Compound & Space group & Case & Method & Result \\
\hline
Co2B2O5 & P-1 & at 300 K & r2SCAN+U & heat-carrier mean free path (median) 35 nm; v_median of heat-carrying phonons 3.4 km s⁻¹; median lifetime of heat-carrying phonons 8.6 ps \\
AlGaPt & F-43m, No. 216 & - & DFT-r2SCAN & average interband ε_2 from 800 to 2500 nm 20.8; average C_abs/V of a small sphere in water (λ = 700–1350 nm) 1.5 μm² per μm³; average C_abs/V of a small sphere in water (λ = 400–700 nm) 40.3 μm² per μm³ \\